Calculated properties

HISS gives trigonal LaAgZnAs₂ in P3m1 a calculated HISS band gap of 0.92 eV and a calculated excess of the smallest direct bandgap over the fundamental bandgap at the HISS level of 0.15 eV.